DFT results

intermetallic RuAgCu2 (P3m1, No. 156) | vdW-DF2 | conventional cell volume: 61.22 Å³ | number of atoms in the cell: 4
silver lanthanum selenide (AgLaSe2) (P21/c, No. 14) | DFT (r2SCAN) | volume of the conventional unit cell (Z = 4): 407.2 Å³
intermetallic Zr3Co8Cu (R3m, No. 160) | DFT (r2SCAN) | unit cell volume (hexagonal axes, 36 atoms): 480.6 Å³
indium hafnium sulfide (InHf3S6) (P-31m, No. 162) | DFT (r2SCAN) | cell volume V (Z = 1): 265.7 Å³
palladium platinum germanide (Pd6PtGe2) (R-3m, No. 166) | DFT (r2SCAN) | cell volume (hexagonal axes): 416.3 Å³ | number of formula units Z: 3
CaGeMn2N4 (Cmmm, No. 65) | DFT (r2SCAN) | unit cell volume: 165.0 Å³ | number of atoms in the cell: 16
tantalum niobium nitride (TaNb2N3) (P21/m, No. 11) | PET-OMat-S (machine-learned potential) | volume of the unit cell (Z = 2): 131.6 Å³
MnNa2O7P2 (Imma, No. 74) | PBE+U | volume of the conventional unit cell (Z = 4): 760.8 Å³